We ran PBE+D3(BJ) on Bi₂Sb₆SeSTe₁₀ (space group Pm) and found that its unit cell volume is 615.3 Å³ and its number of atoms in the cell is 20.
When GeSi2O6 (space group C2) is calculated with rigid-ion Morse (force field), the unit cell volume (Z = 2) is 247.4 Å³.
We ran PET-OMat-S (machine-learned potential) on AgMo₂Te₄ (space group Fd3̄m) and found that its unit cell volume is 1605 Å³ and its number of formula units Z is 8.
When Ni₂BaGe (space group R3̄m) is calculated with r2SCAN meta-GGA, the unit cell volume (hexagonal axes) is 245.5 Å³ and the number of formula units Z is 3.
We ran PET-OMAD-S (machine-learned potential) on IrV₉ (space group C2/m) and found that its unit cell volume (Z = 2) is 259.1 Å³.
We ran r2SCAN+rVV10 on CaCsSb (space group P4/nmm) and found that its unit cell volume (6 atoms) is 255.7 Å³.
We ran DFT (PBE) on CdSnHg2TeS3 (space group I4/mmm) and found that its unit cell volume (32 atoms) is 783.3 Å³.
When CoFe₂Ir₆Zr₃ (space group C2/m) is calculated with HSE06 hybrid DFT (remark: doubtful: the cell isn't fully relaxed), the unit cell volume is 370.2 Å³ and the number of formula units Z is 2.
We ran N12 on Mg₂Be₂Se₃Te (space group R3m) and found that its unit cell volume (hexagonal axes) is 541.3 Å³ and its number of atoms in the cell is 24.
When Mg3CuAu9Zn7 (space group Pmmm) is calculated with r2SCAN meta-GGA, the unit cell volume (20 atoms) is 316.6 Å³ and the volume per atom is 15.83 Å³.
We ran r2SCAN meta-GGA on PrMo6S8 (space group R-3) and found that its unit cell volume (hexagonal axes) is 840.6 Å³ and its number of atoms in the cell is 45.
We ran DFT (PBEsol) on PbRhHfLi (space group F4̄3m) and found that its unit cell volume (Z = 4) is 268.1 Å³ and its volume per atom is 16.76 Å³.
When MoVTa₄ (space group I4/mmm) is calculated with r2SCAN meta-GGA, the unit cell volume (24 atoms) is 404.1 Å³.
When Y₂TeSe₂ (space group C2/m) is calculated with PET-MAD-S 1.6 (machine-learned potential), the unit cell volume (Z = 4) is 619.9 Å³.
We ran DFT-LDA on RhCuW₂ (space group Pmm2) and found that its unit cell volume (4 atoms) is 54.99 Å³.
When PbAg₂SrCl₆ (space group R3̄) is calculated with r2SCAN meta-GGA, the unit cell volume (hexagonal axes) is 879.7 Å³ and the number of atoms in the cell is 30.
When AlGaPbS₄ (space group P4/nbm) is calculated with DFT (PBEsol), the unit cell volume (Z = 2) is 317.2 Å³ and the volume per atom is 22.66 Å³.
We ran HSE06 hybrid DFT on Ni₄PtPdFe₂B₄ (space group Amm2) and found that its unit cell volume is 235.8 Å³ and its number of formula units Z is 2.
When V6WMo (space group P4/mmm) is calculated with DFT-LDA, the unit cell volume (8 atoms) is 105.3 Å³.
When PbBaF₆ (space group R3̄) is calculated with r2SCAN meta-GGA, the unit cell volume (hexagonal axes) is 361.2 Å³, the number of formula units Z is 3 and the volume per atom is 15.05 Å³.
When ZnAl3C3 (space group R3m) is calculated with DFT (PBEsol), the unit cell volume (hexagonal axes) is 244.8 Å³ and the number of atoms in the cell is 21.
When In3AlAs4 (space group Cm) is calculated with PET-OMat-S+D3(BJ) (machine-learned potential), the unit cell volume (16 atoms) is 431.9 Å³.
We ran AM05 on Sn₂AgPd₂ (space group P3̄m1) and found that its unit cell volume (5 atoms) is 96.10 Å³ and its volume per atom is 19.22 Å³.
We ran r2SCAN+D4 on CNCl (space group R3m) and found that its unit cell volume (hexagonal axes) is 177.1 Å³, its number of atoms in the cell is 9 and its volume per atom is 19.68 Å³.
When Sc₂CdS₄ (space group Cmcm) is calculated with r2SCAN meta-GGA, the unit cell volume is 568.7 Å³ and the number of formula units Z is 4.
We ran HSE06+D3 on BiLiO₂ (space group P4/nmm) and found that its unit cell volume is 106.2 Å³, its number of atoms in the cell is 8 and its volume per atom is 13.28 Å³.
We ran DFT (PBE) on NbZrCN (space group R3m) and found that its unit cell volume (hexagonal axes) is 141.3 Å³ and its number of atoms in the cell is 12.
When ZnHgCdTe₃ (space group Imm2) is calculated with r2SCAN meta-GGA, the unit cell volume (Z = 2) is 396.0 Å³.
When Pb3Zn3Se5Te (space group P3m1) is calculated with r2SCAN+rVV10, the unit cell volume (12 atoms) is 363.1 Å³.
When OsRe (space group Pmma) is calculated with DFT (PBE), the unit cell volume is 58.32 Å³ and the number of formula units Z is 2.
When IrPO₄ (space group Imma) is calculated with r2SCAN meta-GGA, the unit cell volume is 898.6 Å³ and the number of formula units Z is 12.
We ran r2SCAN meta-GGA on Y₄PSe₂S (space group P2/m) and found that its unit cell volume (8 atoms) is 184.0 Å³ and its volume per atom is 23.00 Å³.